First-principles data

With r2SCAN meta-GGA, we obtain for Er$_{4}$RhIn [F$\bar{4}$3m] an interband ε2 (3 eV) of 13 and an interband ε2 (5 eV) of 7.9.

Calculations on TlAcCl [R-3m] with r2SCAN+rVV10 shifted to the HSE06 gap yield a computed onset above band gap of 0.17 eV, an onset of direct absorption at 10 per μm of 1.56 eV, a direct absorption at 589 nm of 54 per μm and an efficiency of an ideal solar cell 0.5 μm thick by direct absorption of 27.6 %.

Calculations on Sc$_{3}$Hf$_{2}$N$_{4}$ [C2/m] with r2SCAN meta-GGA yield a formation energy of -1.87 eV/atom.

Calculations on Tl$_{2}$MnGeTe$_{4}$ [I$\bar{4}$2m] (for T = 300 K) with r2SCAN+rVV10 yield a median speed (heat carriers along the best direction) of 1.0 km/s and a median lifetime (heat carriers along the best direction) of 2.4 ps.

With HSEsol, we obtain for half-Heusler titanium nickel tin an elastic constant C33 of 266 GPa, an elastic constant C44 of 79.1 GPa and an elastic constant C66 of 79.1 GPa.

Calculations on the (10-14) surface of MgPdO3 [R3c] (ending in half a plane of O over O and Pd, from the bulk band edges) with r2SCAN meta-GGA yield a surface ionization energy of 7.00 eV.

With r2SCAN meta-GGA, we obtain for ErReB$_{4}$ [Pbam] a volume of 10.2 Å³/atom.

Calculations on C10H9CuN2O8 [P-1] with HSE06 hybrid DFT yield a computed least direct gap of 2.18 eV and a computed band gap with spin-orbit coupling of 2.17 eV.

Calculations on the (001) surface plane of bilayer calcium ruthenate [Cmc2$_{1}$] (terminated by 2 O over Ca) with r2SCAN meta-GGA yield a work function of 4.21 eV.

With HSE06 hybrid DFT, we obtain for HgZn4Te5 [I-4m2] (at 8 GPa) a lowest optical phonon at the zone centre (negative if imaginary) of 11.64 cm⁻¹.

Calculations on Pt$_{2}$CuSn$_{4}$ [R$\bar{3}$m] with r2SCAN meta-GGA yield a mean Bader charge (Pt) of -1.25 e, a mean Bader charge (Cu) of -0.03 e and a mean Bader charge (Sn) of 0.63 e.

With r2SCAN meta-GGA, we obtain for the (010) surface plane of V$_{3}$GeN [Cmcm] (terminated by Ge over 2 V) an outer atoms move out from slab middle (Ge) of -0.02 Å.